Computed values

Task: estimate the r2SCAN+rVV10 result for Ag8GeTe6 in P1.
Answer: mean atoms-in-molecules (AIM) basin volume for Ag 21.3 Å³, mean atoms-in-molecules (AIM) basin volume for Ge 18.8 Å³ and mean atoms-in-molecules (AIM) basin volume for Te 33.5 Å³

Q: What does DFT-r2SCAN give for Cu4Au in C2/m?
A: The DOS at the Fermi level is 0.26 per eV per atom.

Task: estimate the WC result for V2PtNi8 in C2/m.
Answer: N(E) within ~0.4 eV of EF 1.157 states/eV per atom

Q: What does DFT-r2SCAN give for CaYS2 in R-3m?
A: The cell volume per atom is 21.9 A^3/atom.

Q: What does r2SCAN and HSE06 give for CaMn2As2 in P-3m1?
A: The position of the strongest infrared absorption band is 217 1/cm, the maximum IR mode intensity is 553 km/mol, the total infrared intensity is 1182 km/mol and the highest infrared-active longitudinal optical mode frequency is 265 1/cm.

Q: What does DFT-r2SCAN give for Ti2FeRh5 in Pbam?
A: The orbital-resolved DOS at EF for Ti 3d (eV⁻¹ per Ti atom) is 0.43, the orbital-resolved DOS at EF for Fe 3d (eV⁻¹ per Fe atom) is 0.43 and the orbital-resolved DOS at EF for Rh 4d (eV⁻¹ per Rh atom) is 0.58.

Q: What does AFQMC on cohesion (with the RPA's size correction) give for Be3P2 in P-421m?
A: The E_coh (AFQMC) is 3.87 eV atom⁻¹ and the ratio of the correlation contribution to the total cohesive energy is 37 %.

Task: estimate the r2SCAN+rVV10 result for C15H11NO4 in P-1.
Answer: average partial charge on carbon by Bader partitioning 0.31 e, average partial charge on hydrogen by Bader partitioning 0.14 e, average partial charge on oxygen by Bader partitioning -1.22 e and average partial charge on nitrogen by Bader partitioning -1.29 e

Task: estimate the r2SCAN+rVV10 with HSE06 band edges result for the point defect Nd_Cd in ordered Mg0.75Cd0.25Te in P-43m (remark: further charges may be stable; 4f levels left out).
Answer: (0/+) defect level above the top of the valence band 2.50 eV and (0/+) defect level below the bottom of the conduction band 0.26 eV

Q: What does DFT-HSE06 give for Dy3CuSnS7 in P63?
A: The high-frequency dielectric constant is 6.69, the refractive index (RI) is 2.59, the Δn is 0.010, the sub-bandgap reflectance is 0.196 and the electronic part of the polarisability (αel) is 39.9 Å³ per formula unit.

Task: estimate the r2SCAN shifted to the HSE06 gap result for BaMn2FeH8 in P-3.
Answer: no(589 nm) 2.44 and nc(589 nm) 2.28

Task: estimate the r2SCAN+rVV10 with HSE06 band edges result for Sc(0001) on BN(0001) (layered boron nitride structure).
Answer: n-type barrier height 2.02 eV